Computed values

At the TPSS level, SnSi5 (space group P3m1, no. 156) shows a cell volume of 134.9 Å³, a number of atoms in the cell of 6 and a volume per atom of 22.49 Å³.
According to PBEsol, MgZn4CdSe6 (space group C2) has a unit cell volume of 574.5 Å³, a number of formula units Z of 2 and a volume per atom of 23.94 Å³.